First-principles data

At the PBEsol+DMFT level, O5VW (C2/c) shows an electronic heat capacity coefficient of 13.020 mJ/(mol K²).
According to r2SCAN, Ge4Mg3Sr2Zn (P-4m2) has an energy above the ground-state hull of 73 meV/atom, a cohesive energy of 3.01 eV atom⁻¹, a density of states at the Fermi level of 0.19 per eV per atom, a Sommerfeld parameter γ from the bare DOS at EF of 4.5 mJ/(mol K²) and a calculated density of 4.45 g cm⁻³.
At the a learned potential, harmonic, on a structure that the potential relaxed and DFT didn't level, O16PdZr7 (P1) shows an upper-to-lower edge frequency ratio of the lowest phonon band gap (machine-learning potential, 1 if no gap) of 1.01, a vibrational zero-point energy calculated with a machine learning force field of 72.0 meV/atom and a S_vib (298 K, MLIP) of 403 J/(mol K).
According to PBEsol+DMFT, Mo2NbSe8V (Pmm2) has an electronic heat capacity coefficient of 22.62 mJ/(mol K²).
According to PBEsol+DMFT, the (100) surface of Ir8Pd (I4/mmm) (8.1 Å film) has an electronic heat capacity coefficient of 27.144 mJ/(mol K²).
According to r2SCAN, As2GeSSc4 (P2/m) has an energy above the ground-state hull of 20 meV/atom, a cohesive energy of 5.14 eV atom⁻¹, a density of states at the Fermi level of 0.15 per eV per atom, a Sommerfeld parameter γ from the bare DOS at EF of 2.80 mJ/(mol K²) and a calculated density of 4.51 g cm⁻³.
At the r2SCAN level, BaGa6Ir4 (P-6m2) shows an energy above the ground-state hull of 110 meV/atom, a cohesive energy of 4.79 eV atom⁻¹, a density of states at the Fermi level of 0.41 per eV per atom, a Sommerfeld parameter γ from the bare DOS at EF of 10.7 mJ/(mol K²), a calculated density of 11.59 g cm⁻³ and an E_form (SOC) of -0.458 eV atom⁻¹.
According to r2SCAN, RuS4Y6 (Cmcm) has an energy above the ground-state hull of 0.0 meV/atom, a cohesive energy of 5.63 eV atom⁻¹, a density of states at the Fermi level of 0.41 per eV per atom, a Sommerfeld parameter γ from the bare DOS at EF of 10.7 mJ/(mol K²) and a calculated density of 5.07 g cm⁻³.
According to r2SCAN, Ge2LaMnSc (I-4m2) has an energy above the ground-state hull of 33 meV/atom, a cohesive energy of 4.57 eV atom⁻¹, a density of states at the Fermi level of 0.12 per eV per atom, a Sommerfeld parameter γ from the bare DOS at EF of 1.40 mJ/(mol K²) and a calculated density of 5.85 g cm⁻³.
At the r2SCAN level, beta-O3Te shows a lowest optical-branch frequency at the BZ center (negative for an imaginary mode) of 228.7 1/cm, an average linear thermal expansion coefficient at 300 K of 7.331 ppm/K, a CTE perpendicular to c at 300 K of 8.708 ppm/K, a CTE ∥ c at 300 K of 4.577 ppm/K, a thermodynamic Grüneisen parameter γth at 300 K of 0.912 and a Cp at 300 K of 70.96 J/(mol K).
According to PBEsol+DMFT, As2Mo2P (Imm2) (Imm2 order with 30% unlike pairs) has an electronic heat capacity coefficient of 3.425 mJ/(mol K²).
According to r2SCAN+rVV10, AlSe (P6_3mc) has a vibrational entropy at 50 K of 7.6 J/(mol K), a vibrational entropy at 100 K of 21.0 J/(mol K), a vibrational entropy at 200 K of 43.8 J/(mol K), a vibrational entropy at 298 K of 60.6 J/(mol K), a vibrational entropy at 600 K of 93.4 J/(mol K) and a vibrational entropy at 1000 K of 118.4 J/(mol K).
At the self-consistent phonons (a learned potential corrected by r2SCAN+U+rVV10, on DFT's structure as the potential relaxed it when warm) level, CCu9F6O32Si12 (P-1) (temperature: 300) shows a vibrational entropy S_vib at 300 K from SCPH with an r2SCAN+U-corrected potential of 972 J/(mol K) and an anharmonicity measure σ without zero-point motion at 300 K from SCPH with an r2SCAN+U-corrected potential of 0.23.
According to PBEsol, Al2GaSb3 (Imm2) has a lowest optical-branch frequency at the BZ center (negative for an imaginary mode) of 56.05 1/cm, an average linear thermal expansion coefficient at 300 K of 4.733 ppm/K, a thermodynamic Grüneisen parameter γth at 300 K of 0.573, a Cp at 300 K of 139.02 J/(mol K) and an entropy at 298.15 K of 211.02 J/(mol K).
According to PBEsol, harmonic, rock-salt MgTe (element: Te) has an edge ratio ν_high/ν_low of the lowest-frequency vibrational band gap calculated with PBEsol (1 if no gap opens) of 1.3, an E_ZPE from PBEsol phonons of 24.2 meV/atom, a harmonic lattice entropy at 298 K from PBEsol phonons of 80.4 J/(mol K), a phonon band centre of the Te sublattice (DFT-PBEsol) of 85 1/cm, a tellurium mean force constant ⟨F⟩ calculated with PBEsol of 65 N/m and a DFT-PBEsol per-axis ⟨u²⟩^(1/2) of Te at T = 0 K of 0.0423 Å. In the lab, MgTe (phase not stated) shows a standard entropy of 74.5 J/(mol K) (298 K).
According to r2SCAN, BaSeO3 (P21/m) has a vibrational entropy at 50 K of 16.5 J/(mol K), a vibrational entropy at 100 K of 48.5 J/(mol K), a vibrational entropy at 200 K of 99.0 J/(mol K), a vibrational entropy at 298 K of 136.0 J/(mol K), a vibrational entropy at 600 K of 212.5 J/(mol K) and a vibrational entropy at 1000 K of 273.5 J/(mol K). Experimentally, BaSeO3 (P21/m) has a standard entropy of 145.6 J/(mol K) (single crystal, 298 K, derived from solubility and formation enthalpy).
According to r2SCAN, Ca2H6Ni (Fm-3m) has an energy above the ground-state hull of 29 meV/atom, a cohesive energy of 3.06 eV atom⁻¹, a density of states at the Fermi level of 0.016 per eV per atom, a Sommerfeld parameter γ from the bare DOS at EF of 0.36 mJ/(mol K²) and a calculated density of 2.80 g cm⁻³.
According to r2SCAN, Ca2PtRuSn4 (Amm2) has an energy above the ground-state hull of 9 meV/atom, a cohesive energy of 4.26 eV atom⁻¹, a density of states at the Fermi level of 0.36 per eV per atom, a Sommerfeld parameter γ from the bare DOS at EF of 6.80 mJ/(mol K²), a calculated density of 7.85 g cm⁻³ and an E_form (SOC) of -0.609 eV atom⁻¹.
According to r2SCAN, harmonic, GeIrTb (Pnma) (element: Ge) has a ratio of upper to lower edge energy of the lowest-energy phonon gap with the r2SCAN meta-GGA (taken as 1 if gapless) of 1.2, an E_ZPE (r2SCAN) of 24.7 meV/atom, a harmonic vibrational entropy at 298 K from r2SCAN of 116.7 J/(mol K), a centroid of the Ge-projected phonon DOS calculated with r2SCAN of 187 1/cm, a r²SCAN average force constant of germanium of 159 N/m and an RMS displacement of Ge along one axis at 0 K (r2SCAN) of 0.0381 Å.
At the r2SCAN+rVV10 level, Pb2CdI6 (P-31m) shows a vibrational entropy at 50 K of 135.0 J/(mol K), a vibrational entropy at 100 K of 263.7 J/(mol K), a vibrational entropy at 200 K of 411.3 J/(mol K), a vibrational entropy at 298 K of 499.5 J/(mol K), a vibrational entropy at 600 K of 656.1 J/(mol K) and a vibrational entropy at 1000 K of 770.4 J/(mol K).
According to r2SCAN+rVV10, Fe5K7S10 (C2/c) has a vibrational entropy at 50 K of 90 J/(mol K), a vibrational entropy at 100 K of 264 J/(mol K), a vibrational entropy at 200 K of 546 J/(mol K), a vibrational entropy at 298 K of 741 J/(mol K), a vibrational entropy at 600 K of 1109 J/(mol K) and a vibrational entropy at 1000 K of 1384 J/(mol K).
At the r2SCAN+rVV10 level, amorphous Si22In17Te61 (remark: a learned potential made the glass) shows a S_vib at T = 300 K of 5.26 k_B per atom and a zero point energy EZP of 26.7 meV/atom.
At the r2SCAN, harmonic level, α-WB (I41/amd) shows an ω_upper/ω_lower of the lowest phonon gap (r2SCAN, 1 for no gap) of 2.15, an E_ZPE (r2SCAN) of 68.6 meV/atom and a harmonic vibrational entropy at 298 K from r2SCAN of 39.4 J/(mol K). When WB (I41/amd) is measured, the standard entropy is 33.1 J/(mol K) (tetragonal, 298 K).
According to r2SCAN, a-Co62Zr16B22 (remark: a learned potential made the glass) has a S_vib at T = 300 K of 3.10 k_B per atom and a zero point energy EZP of 48.1 meV/atom.
According to PBEsol, In2LiPt (Fm-3m) has a lowest optical-branch frequency at the BZ center (negative for an imaginary mode) of 112.9 1/cm, an average linear thermal expansion coefficient at 300 K of 16.21 ppm/K, a thermodynamic Grüneisen parameter γth at 300 K of 2.125, a Cp at 300 K of 97.48 J/(mol K) and an entropy at 298.15 K of 154.12 J/(mol K).
According to PBEsol+DMFT, Ni7Sn (P-6m2) has an electronic heat capacity coefficient of 96.32 mJ/(mol K²).
According to r2SCAN, GaNiV6 (Pm-3) has an energy above the ground-state hull of 35 meV/atom, a cohesive energy of 4.63 eV atom⁻¹, a density of states at the Fermi level of 1.05 per eV per atom, a Sommerfeld parameter γ from the bare DOS at EF of 19.84 mJ/(mol K²) and a calculated density of 6.96 g cm⁻³.
At the r2SCAN level, Ho4InIr (F-43m) (remark: 4f levels left out) shows an energy above the ground-state hull of 2 meV/atom, a density of states at the Fermi level of 0.59 per eV per atom, a Sommerfeld parameter γ from the bare DOS at EF of 8.28 mJ/(mol K²), a calculated density of 10.37 g cm⁻³ and an E_form (SOC) of -0.705 eV atom⁻¹.
According to r2SCAN, LiGaCl3 (Pnma) has a vibrational entropy at 50 K of 22.0 J/(mol K), a vibrational entropy at 100 K of 63.0 J/(mol K), a vibrational entropy at 200 K of 128.5 J/(mol K), a vibrational entropy at 298 K of 173.5 J/(mol K), a vibrational entropy at 600 K of 257.5 J/(mol K) and a vibrational entropy at 1000 K of 320.5 J/(mol K).
According to r2SCAN, Sr2Zn17 (R-3m) has an energy above the ground-state hull of 42 meV/atom, a cohesive energy of 1.70 eV atom⁻¹, a density of states at the Fermi level of 0.32 per eV per atom, a Sommerfeld parameter γ from the bare DOS at EF of 14.1 mJ/(mol K²) and a calculated density of 6.81 g cm⁻³.
At the PBEsol+DMFT level, Co5Mo (Cmmm) shows an electronic heat capacity coefficient of 49.470 mJ/(mol K²).
At the PBEsol+DMFT level, Hf2NiP (P21/m) shows an electronic heat capacity coefficient of 5.892 mJ/(mol K²).